Computed values

DFT-r2SCAN predicts that HfNbAg in P4/nmm has a V/N of 19 Å³/atom.
PET-MAD-S 1.6 (machine-learned potential) gives Ir2Co3Si5 in C2/m (uniaxial strain ∥ [100]: -1.6%) a V/N of 12 Å³/atom.
DFT-r2SCAN gives ZnAuTiMg in F-43m a V/N of 16 Å³/atom.
DFT-r2SCAN predicts that ZnCr2Ge in Cmcm has a V/N of 15 Å³/atom.